Computed values

We ran r2SCAN with spin–orbit coupling on mobile holes (h⁺) in CaSnS2 in P2_1/m (remark: The undoped crystal's own electrons and holes change the coefficient by 10 μV/K or more up to 10¹⁸ per cm³ at 900 K, and the second set's often at heavier doping and lower temperature too. Those values hang on the gap, and on giving electrons and holes the same relaxation time. r2SCAN usually makes a gap too narrow. HSE06 gives these bands a gap of 0.81 eV) and found that its maximum S²σ/τ at room temperature for abs(S) ≥ 100 μV/K is 4.8 ×10¹⁰ W/(m K² s) and its maximum S²σ/τ at 600 K for abs(S) ≥ 100 μV/K is 8.8 ×10¹⁰ W/(m K² s).

When conduction electrons in SrMgH4 in Cmc2_1 is calculated with HSE06 with spin–orbit coupling, the largest ratio of power factor to scattering time at room temperature is 11 ×10¹⁰ W/(m K² s), the largest ratio of power factor to scattering time at 600 K is 28 ×10¹⁰ W/(m K² s) and the largest ratio of power factor to scattering time at 900 K is 44 ×10¹⁰ W/(m K² s).

When conduction electrons in AgCSO3F3 (silver trifluoromethanesulfonate) in R-3 is calculated with r2SCAN with spin–orbit coupling, the largest ratio of power factor to scattering time at room temperature is 5.3 ×10¹⁰ W/(m K² s), the largest ratio of power factor to scattering time at 600 K is 10 ×10¹⁰ W/(m K² s) and the largest ratio of power factor to scattering time at 900 K is 15 ×10¹⁰ W/(m K² s).

We ran HSE06 with spin–orbit coupling on holes in Ti3SnO8 in P2 and found that its largest ratio of power factor to scattering time at room temperature is 16 ×10¹⁰ W/(m K² s), its largest ratio of power factor to scattering time at 600 K is 26 ×10¹⁰ W/(m K² s) and its largest ratio of power factor to scattering time at 900 K is 30 ×10¹⁰ W/(m K² s).

When conduction electrons in ordered ZnTe0.2Se0.8 in I-4m2 is calculated with HSE06 with spin–orbit coupling, the largest ratio of power factor to scattering time at room temperature is 1.5 ×10¹⁰ W/(m K² s), the largest ratio of power factor to scattering time at 600 K is 3.9 ×10¹⁰ W/(m K² s) and the largest ratio of power factor to scattering time at 900 K is 7.1 ×10¹⁰ W/(m K² s).

When mobile holes (h⁺) in Ca4GeS5 in I4 is calculated with r2SCAN with spin–orbit coupling, the largest ratio of power factor to scattering time at room temperature is 21 ×10¹⁰ W/(m K² s), the largest ratio of power factor to scattering time at 600 K is 29 ×10¹⁰ W/(m K² s) and the largest ratio of power factor to scattering time at 900 K is 31 ×10¹⁰ W/(m K² s).

When mobile holes (h⁺) in CaZnSi in P6_3/mmc is calculated with HSE06 with spin–orbit coupling, the largest ratio of power factor to scattering time at room temperature is 2.5 ×10¹⁰ W/(m K² s), the largest ratio of power factor to scattering time at 600 K is 7.7 ×10¹⁰ W/(m K² s) and the largest ratio of power factor to scattering time at 900 K is 14 ×10¹⁰ W/(m K² s).

We ran HSE06 with spin–orbit coupling on mobile holes (h⁺) in ordered In2Se0.5S2.5 in Pmmn and found that its largest ratio of power factor to scattering time at room temperature is 8.1 ×10¹⁰ W/(m K² s), its largest ratio of power factor to scattering time at 600 K is 19 ×10¹⁰ W/(m K² s) and its largest ratio of power factor to scattering time at 900 K is 28 ×10¹⁰ W/(m K² s).

We ran HSE06 with spin–orbit coupling on conduction electrons in CaLaAgF6 in P3 and found that its largest ratio of power factor to scattering time at room temperature is 3.4 ×10¹⁰ W/(m K² s), its largest ratio of power factor to scattering time at 600 K is 9.0 ×10¹⁰ W/(m K² s) and its largest ratio of power factor to scattering time at 900 K is 15 ×10¹⁰ W/(m K² s).

When electrons in Cs2Zn3S4 in Ibam is calculated with HSE06 with spin–orbit coupling, the largest ratio of power factor to scattering time at 600 K is 16 ×10¹⁰ W/(m K² s).

When holes in β-BaZn2As2 in I4/mmm is calculated with r2SCAN with spin–orbit coupling (remark: The undoped crystal's own electrons and holes change the coefficient by 10 μV/K or more up to 10¹⁹ per cm³ at 300 K, up to 10²⁰ at 600 K and up to 10²⁰ at 900 K, and the second set's often at heavier doping and lower temperature too. Those values, of which some even have their sign reversed, hang on the overlap, and on giving electrons and holes the same relaxation time. r2SCAN can close a real gap. HSE06 gives these bands a gap of 0.27 eV), the maximum S²σ/τ at room temperature for abs(S) ≥ 100 μV/K is 2.2 ×10¹⁰ W/(m K² s) and the maximum S²σ/τ at 600 K for abs(S) ≥ 100 μV/K is 10 ×10¹⁰ W/(m K² s).

When mobile holes (h⁺) in LuPt2B in P6_222 is calculated with r2SCAN with spin–orbit coupling (remark: The undoped crystal's own electrons and holes change the coefficient by 10 μV/K or more up to 10²¹ per cm³ at 300 K, up to 10²¹ at 600 K and up to 10²¹ at 900 K, and the second set's often at heavier doping and lower temperature too. Those values, of which some even have their sign reversed, hang on the overlap, and on giving electrons and holes the same relaxation time. r2SCAN can close a real gap. HSE06 gives these bands no gap), the largest ratio of power factor to scattering time at room temperature is 2.4 ×10¹⁰ W/(m K² s), the largest ratio of power factor to scattering time at 600 K is 5.3 ×10¹⁰ W/(m K² s) and the largest ratio of power factor to scattering time at 900 K is 3.9 ×10¹⁰ W/(m K² s).

When conduction electrons in Ag2HgSiTe3Se in Cm is calculated with HSE06 with spin–orbit coupling, the maximum S²σ/τ at room temperature for abs(S) ≥ 100 μV/K is 3.9 ×10¹⁰ W/(m K² s) and the maximum S²σ/τ at 600 K for abs(S) ≥ 100 μV/K is 22 ×10¹⁰ W/(m K² s).

We ran r2SCAN with spin–orbit coupling on mobile holes (h⁺) in antiperovskite Y3AlC (remark: The undoped crystal's own electrons and holes change the coefficient by 10 μV/K or more up to 10²⁰ per cm³ at 300 K, up to 10²¹ at 600 K and up to 10²¹ at 900 K, and the second set's often at heavier doping and lower temperature too. Those values, of which some even have their sign reversed, hang on the overlap, and on giving electrons and holes the same relaxation time. r2SCAN can close a real gap. HSE06 gives these bands no gap) and found that its largest ratio of power factor to scattering time at room temperature is 7.7 ×10¹⁰ W/(m K² s), its largest ratio of power factor to scattering time at 600 K is 22 ×10¹⁰ W/(m K² s) and its largest ratio of power factor to scattering time at 900 K is 24 ×10¹⁰ W/(m K² s).

We ran r2SCAN with spin–orbit coupling on mobile holes (h⁺) in ordered SrSe0.25S0.75 in P4/mmm and found that its maximum S²σ/τ at 600 K for abs(S) ≥ 100 μV/K is 15 ×10¹⁰ W/(m K² s).

We ran r2SCAN with spin–orbit coupling on conduction electrons in Ba2ScO3F in I4mm and found that its largest ratio of power factor to scattering time at room temperature is 3.1 ×10¹⁰ W/(m K² s), its largest ratio of power factor to scattering time at 600 K is 8.4 ×10¹⁰ W/(m K² s) and its largest ratio of power factor to scattering time at 900 K is 18 ×10¹⁰ W/(m K² s).

When mobile holes (h⁺) in TeO3 (tellurium trioxide) in C2/m is calculated with r2SCAN with spin–orbit coupling, the largest ratio of power factor to scattering time at room temperature is 19 ×10¹⁰ W/(m K² s), the largest ratio of power factor to scattering time at 600 K is 30 ×10¹⁰ W/(m K² s) and the largest ratio of power factor to scattering time at 900 K is 32 ×10¹⁰ W/(m K² s).

We ran HSE06 with spin–orbit coupling on conduction electrons in Rb3Au3Sb2 in R-3m and found that its largest ratio of power factor to scattering time at room temperature is 10 ×10¹⁰ W/(m K² s), its largest ratio of power factor to scattering time at 600 K is 32 ×10¹⁰ W/(m K² s) and its largest ratio of power factor to scattering time at 900 K is 53 ×10¹⁰ W/(m K² s).

When conduction electrons in wolframite-type gallium niobate is calculated with HSE06 with spin–orbit coupling, the largest ratio of power factor to scattering time at room temperature is 16 ×10¹⁰ W/(m K² s), the largest ratio of power factor to scattering time at 600 K is 42 ×10¹⁰ W/(m K² s) and the largest ratio of power factor to scattering time at 900 K is 58 ×10¹⁰ W/(m K² s).

We ran HSE06 with spin–orbit coupling on holes in K2MgCl4 in I4/mmm and found that its largest ratio of power factor to scattering time at room temperature is 11 ×10¹⁰ W/(m K² s), its largest ratio of power factor to scattering time at 600 K is 21 ×10¹⁰ W/(m K² s) and its largest ratio of power factor to scattering time at 900 K is 24 ×10¹⁰ W/(m K² s).

When mobile holes (h⁺) in Ag2S3 in Fdd2 is calculated with HSE06 with spin–orbit coupling, the largest ratio of power factor to scattering time at room temperature is 3.4 ×10¹⁰ W/(m K² s), the largest ratio of power factor to scattering time at 600 K is 9.5 ×10¹⁰ W/(m K² s) and the largest ratio of power factor to scattering time at 900 K is 16 ×10¹⁰ W/(m K² s).

We ran HSE06 with spin–orbit coupling on conduction electrons in Ba2Bi2O5 in P4/mmm and found that its largest ratio of power factor to scattering time at room temperature is 5.3 ×10¹⁰ W/(m K² s), its largest ratio of power factor to scattering time at 600 K is 17 ×10¹⁰ W/(m K² s) and its largest ratio of power factor to scattering time at 900 K is 28 ×10¹⁰ W/(m K² s).

We ran r2SCAN with spin–orbit coupling on conduction electrons in Cu2HgSnSe4 in Pmn2_1 (remark: The undoped crystal's own electrons and holes change the coefficient by 10 μV/K or more up to 10¹⁸ per cm³ at 300 K, up to 10¹⁹ at 600 K and up to 10¹⁹ at 900 K, and the second set's often at heavier doping and lower temperature too. Those values hang on the gap, and on giving electrons and holes the same relaxation time. r2SCAN can close a real gap) and found that its maximum S²σ/τ at 900 K for abs(S) ≥ 100 μV/K is 12 ×10¹⁰ W/(m K² s).

When electrons in BaTa2O6 in Pbam is calculated with r2SCAN with spin–orbit coupling, the largest ratio of power factor to scattering time at room temperature is 9.7 ×10¹⁰ W/(m K² s), the largest ratio of power factor to scattering time at 600 K is 28 ×10¹⁰ W/(m K² s) and the largest ratio of power factor to scattering time at 900 K is 45 ×10¹⁰ W/(m K² s).

When conduction electrons in Ga2Se3 (gallium(III) selenide) in I4_1md is calculated with HSE06 with spin–orbit coupling, the largest ratio of power factor to scattering time at room temperature is 12 ×10¹⁰ W/(m K² s), the largest ratio of power factor to scattering time at 600 K is 33 ×10¹⁰ W/(m K² s) and the largest ratio of power factor to scattering time at 900 K is 52 ×10¹⁰ W/(m K² s).

We ran HSE06 with spin–orbit coupling on conduction electrons in CuBe2GaSe4 in I-42m and found that its maximum S²σ/τ at room temperature for abs(S) ≥ 100 μV/K is 7.9 ×10¹⁰ W/(m K² s) and its maximum S²σ/τ at 600 K for abs(S) ≥ 100 μV/K is 37 ×10¹⁰ W/(m K² s).

When electrons in TlPbI3 in Cmcm is calculated with HSE06 with spin–orbit coupling, the largest ratio of power factor to scattering time at room temperature is 6.8 ×10¹⁰ W/(m K² s), the largest ratio of power factor to scattering time at 600 K is 14 ×10¹⁰ W/(m K² s) and the largest ratio of power factor to scattering time at 900 K is 21 ×10¹⁰ W/(m K² s).

When mobile holes (h⁺) in Ta2O5 (tantala) in Pmmn is calculated with HSE06 with spin–orbit coupling, the largest ratio of power factor to scattering time at room temperature is 11 ×10¹⁰ W/(m K² s), the largest ratio of power factor to scattering time at 600 K is 30 ×10¹⁰ W/(m K² s) and the largest ratio of power factor to scattering time at 900 K is 45 ×10¹⁰ W/(m K² s).

We ran r2SCAN with spin–orbit coupling on holes in BeGeSb2 in I-42d (remark: The undoped crystal's own electrons and holes change the coefficient by 10 μV/K or more up to 10¹⁹ per cm³ at 300 K, up to 10¹⁹ at 600 K and up to 10²⁰ at 900 K, and the second set's often at heavier doping and lower temperature too. Those values hang on the gap, and on giving electrons and holes the same relaxation time. r2SCAN usually makes a gap too narrow. HSE06 gives these bands a gap of 0.36 eV) and found that its largest ratio of power factor to scattering time at room temperature is 4.3 ×10¹⁰ W/(m K² s), its largest ratio of power factor to scattering time at 600 K is 17 ×10¹⁰ W/(m K² s) and its largest ratio of power factor to scattering time at 900 K is 36 ×10¹⁰ W/(m K² s).

When mobile holes (h⁺) in CuAu-ordered GaAs0.5P0.5 is calculated with r2SCAN with spin–orbit coupling, the largest ratio of power factor to scattering time at room temperature is 10 ×10¹⁰ W/(m K² s), the largest ratio of power factor to scattering time at 600 K is 35 ×10¹⁰ W/(m K² s) and the largest ratio of power factor to scattering time at 900 K is 67 ×10¹⁰ W/(m K² s).

We ran r2SCAN with spin–orbit coupling on electrons in CoPS in Pbca (remark: The undoped crystal's own electrons and holes change the coefficient by 10 μV/K or more up to 10¹⁸ per cm³ at 900 K, and the second set's often at heavier doping and lower temperature too. Those values hang on the gap, and on giving electrons and holes the same relaxation time. r2SCAN usually makes a gap too narrow. HSE06 gives these bands a gap of 1.88 eV) and found that its largest ratio of power factor to scattering time at room temperature is 21 ×10¹⁰ W/(m K² s), its largest ratio of power factor to scattering time at 600 K is 51 ×10¹⁰ W/(m K² s) and its largest ratio of power factor to scattering time at 900 K is 66 ×10¹⁰ W/(m K² s).

We ran r2SCAN with spin–orbit coupling on electrons in ZnGeAsP in I212121 and found that its largest ratio of power factor to scattering time at room temperature is 20 ×10¹⁰ W/(m K² s), its largest ratio of power factor to scattering time at 600 K is 64 ×10¹⁰ W/(m K² s) and its largest ratio of power factor to scattering time at 900 K is 110 ×10¹⁰ W/(m K² s).